First-principles data

## BaAg$_{2}$BSe$_{4}$(100) slab (I$\bar{4}$2m), 13.6 Å slab
LDA results
density of states N(E) averaged over approximately E$_{F}$ ± 0.2 eV: 0.426 states/eV per atom

## AgIn$_{2}$PSe$_{2}$ (I$\bar{4}$m2), holes
HSE06 + spin-orbit coupling results
thermopower S with 1e+18 carriers/cm³ at 300 K: 471 μV K⁻¹
thermopower S with 1e+19 carriers/cm³ at 300 K: 290 μV K⁻¹
thermopower S with 1e+20 carriers/cm³ at 300 K: 146 μV K⁻¹
thermopower S with 1e+21 carriers/cm³ at 300 K: 57 μV K⁻¹

## MgFeScO$_{4}$ (Imma), T/K = 600
r2SCAN+U results
cubic force at classical thermal amplitudes (% of harmonic): 23
100 × τ$_{4ph}$⁻¹/τ$_{total}$⁻¹ for heat-carrying modes: 7
wave-like tunneling share of κ$_{L}$ in percent: 6

## Ta3S4 (P63/m)
r²SCAN results
vibrational Helmholtz free energy at 50 K: 43 meV atom⁻¹
vibrational Helmholtz free energy at 100 K: 40 meV atom⁻¹
vibrational Helmholtz free energy at 200 K: 26 meV atom⁻¹
vibrational Helmholtz free energy at 298 K: 3 meV atom⁻¹
vibrational Helmholtz free energy at 600 K: -110 meV atom⁻¹
vibrational Helmholtz free energy at 1000 K: -318 meV atom⁻¹

## Sc6GaTe5 (C2/m)
r2SCAN+rVV10 results
volume: 24.6 Å3/atom

## La0.1Y0.9NbO4 (C2/c), random alloy
r²SCAN results
formation enthalpy: -3.46 eV/atom

## Hf$_{2}$Zr$_{2}$NbN$_{5}$ (R$\bar{3}$m), in the unit cell of Hf$_{2}$Ti$_{2}$NbN$_{5}$
HSE06 results
computed energy band gap: 0.00 eV

## La$_{3}$Rh$_{2}$Al$_{9}$ (Immm)
r²SCAN results
formation enthalpy: -0.66 eV/atom

## tetragonal BaTiO3 (P4mm), Nb on Ti's site
r2SCAN with HSE06 band edges results
remark: further charges may be stable; By its imaginary polar vibration the perfect crystal would distort at 0 K, and these numbers are for the undistorted form
transition level ε(+/0) measured down from the CBM: 0.00 eV

## Cr$_{4}$ZnC$_{2}$As (P$\bar{6}$m2)
r²SCAN results
number of 4s electrons per arsenic atom in filled states: 1.6
occupied As 4s band centre relative to E$_{F}$: -11.71 eV
number of 4p electrons per arsenic atom in filled states: 3.6
occupied As 4p band centre relative to E$_{F}$: -4.08 eV

## Sc4Ir2Rh (R-3m)
r²SCAN results
volume: 18.6 Å3/atom

## Pt2Zn (Pnma)
r²SCAN results
Drude plasma frequency: 3.84 eV
RMS Fermi velocity: 4.14 ×10⁵ m/s
product of resistivity and mean free path: 15.9 ×10⁻¹⁶ Ω m²
ħω_p,min: 3.37 eV
highest plasma frequency ω$_{p}$ in any direction: 4.08 eV
product of resistivity and electron mean free path along the most favourable axis: 13.7 ×10⁻¹⁶ Ω m²

## HfTiS4 (C2/m)
r2SCAN+rVV10 results
46 component of the elastic stiffness tensor in Voigt notation: -19.0 GPa

## ScSeAt (Pmmn)
HSE06 results
computed E$_{g}$ (direct): 2.08 eV
computed energy gap including spin-orbit interaction: 1.39 eV
computed smallest direct gap including spin–orbit coupling (SOC): 1.50 eV

## trigonal SrZn$_{2}$As$_{2}$(10$\bar{1}$1)/hexagonal SrAs(10$\bar{1}$0)
r2SCAN+rVV10 with HSE06 band edges results
VBM of SrZn$_{2}$As$_{2}$ relative to SrAs: -0.04 eV
CBM of SrZn$_{2}$As$_{2}$ relative to SrAs: 0.47 eV

## Cu$_{2}$Sn$_{3}$ (P6$_{3}$/mmc)
r²SCAN results
volume: 20.6 Å3/atom

## SrScSi4N7 (P63mc)
r²SCAN results
root-mean-square displacement of Sr along one axis at 298 K: 0.082 Å
root-mean-square displacement of Sc along one axis at 298 K: 0.058 Å
root-mean-square displacement of Si along one axis at 298 K: 0.053 Å
root-mean-square displacement of N along one axis at 298 K: 0.069 Å

## Ta$_{2}$CoRhSn$_{2}$ (Pm)
r²SCAN results
energy above the ground-state hull: 14 meV atom⁻¹
cohesive energy per atom: 5.81 eV/atom
mass density: 11.46 g/cm^3
formation energy E$_{f}$ calculated with spin–orbit coupling (SOC): -0.370 eV/atom

## Er$_{2}$GaSi (Pmc2$_{1}$)
r2SCAN+rVV10 results
volume: 21.6 Å3/atom

## Li$_{2}$PtH$_{2}$ (Immm), holes
HSE06 + spin-orbit coupling results
thermopower S with 1e+18 carriers/cm³ at 900 K: 15 μV K⁻¹
thermopower S with 1e+19 carriers/cm³ at 900 K: 15 μV K⁻¹
thermopower S with 1e+20 carriers/cm³ at 900 K: 14 μV K⁻¹
thermopower S with 1e+21 carriers/cm³ at 900 K: 9 μV K⁻¹

## ErAgGe (P$\bar{6}$2m), conduction electrons
HSE06 results
(PF/τ)_max (300 K): 1.8 ×10¹⁰ W/(m K² s)
(PF/τ)_max (600 K): 5.8 ×10¹⁰ W/(m K² s)
(PF/τ)_max (900 K): 11 ×10¹⁰ W/(m K² s)

## SrZr(PO$_{4}$)$_{2}$ (P$\bar{1}$), lithium incorporated on the strontium sublattice
r2SCAN with HSE06 band edges results
remark: further charges may be stable
transition level ε(0/−) measured from the VBM: 1.66 eV
transition level ε(0/−) measured down from the CBM: 4.44 eV

## Ba$_{3}$Al$_{4}$O$_{9}$ (P$\bar{1}$)
r²SCAN results
Al–O nearest-neighbor distance: 1.73 Å
Ba–O nearest-neighbor distance: 2.48 Å

## Li$_{2}$ZnGeF$_{6}$ (R3)
r²SCAN results
energy above the ground-state hull: 136 meV atom⁻¹
cohesive energy per atom: 3.99 eV/atom
mass density: 3.99 g/cm^3